First-principles data

crystal & symmetry & method & E_form [eV per atom] \\
\hline
Ca3AuSn2 & P4/mmm & DFT (r2SCAN) & -0.7 \\